Simulation summary

formula, space group, theory, result, experiment
zircon-type ZrSiO4, -, DFT-r2SCAN, shear modulus 106 GPa; Young's modulus 276 GPa, "shear modulus = 108.92 GPa (zircon, single crystal, 298 K, Hill average from single-crystal elastic constants, ultrasonic pulse), Young's modulus = 226 GPa (zircon, ceramic, sintered product)"
Co2GeO4, R-3m, r2SCAN+U, shear modulus 77.4 GPa; Young's modulus 205 GPa; Poisson ratio 0.33; density 5.84 g/cm³; hydrostatic bulk modulus 196 GPa; universal anisotropy index 0.06, Co2GeO4 (Fd-3m): bulk modulus = 192 GPa
Sc3ZrRu4, R-3m, DFT-r2SCAN, shear modulus 69.7 GPa; Young's modulus 183 GPa; Poisson ratio 0.31; density 7.93 g/cm³; hydrostatic bulk modulus 163 GPa; universal anisotropy index 0.50, -
Y2IrPtAl4, Amm2, DFT-r2SCAN, shear modulus 54.1 GPa; Young's modulus 138 GPa; Poisson ratio 0.28; density 7.32 g/cm³; hydrostatic bulk modulus 99.3 GPa; universal anisotropy index 0.66, -
Ca5LaPd6, Cmmm, DFT-r2SCAN, shear modulus 24.6 GPa; Young's modulus 65.0 GPa; Poisson ratio 0.32; density 6.11 g/cm³; hydrostatic bulk modulus 61.4 GPa; universal anisotropy index 0.06, -
C6H7Cl2N, P-1, r2SCAN+rVV10, shear modulus 7.4 GPa; Young's modulus 19.5 GPa; Poisson ratio 0.31; density 1.63 g/cm³; hydrostatic bulk modulus 15.7 GPa; universal anisotropy index 3.5, -
LaNiTeO6, C2, r2SCAN+U, shear modulus 55.5 GPa; Young's modulus 147 GPa; Poisson ratio 0.33; density 5.90 g/cm³; hydrostatic bulk modulus 139 GPa; universal anisotropy index 0.98, -
Ta2Ge, Pnma, DFT-r2SCAN, shear modulus 108 GPa; Young's modulus 277 GPa; Poisson ratio 0.28; density 14.3 g/cm³; hydrostatic bulk modulus 209 GPa; universal anisotropy index 0.60, -
B2 YRh, -, DFT-r2SCAN, shear modulus 36.3 GPa; Young's modulus 98.7 GPa; Poisson ratio 0.36; density 7.99 g/cm³; hydrostatic bulk modulus 117 GPa; universal anisotropy index 0.00, -
Ca6Ir7Al16, Fm-3m, DFT-r2SCAN, shear modulus 76.7 GPa; Young's modulus 191 GPa; Poisson ratio 0.24; density 6.69 g/cm³; hydrostatic bulk modulus 124 GPa; universal anisotropy index 0.04, -
spinel Cd2SiO4, -, DFT-r2SCAN, shear modulus 59 GPa; Young's modulus 160 GPa, -
TaRh2Cu, P4/mmm, DFT-r2SCAN, shear modulus 112 GPa; Young's modulus 292 GPa; Poisson ratio 0.31; density 13.3 g/cm³; hydrostatic bulk modulus 250 GPa; universal anisotropy index 0.51, -